Calculated properties

Within r²SCAN+rVV10, tetragonal K2CuCl5 [I4mm] is found to have a single-particle level of the hole polaron measured from the VBM of 0.29 eV and a self-trapping energy EST of a hole of 0.13 eV.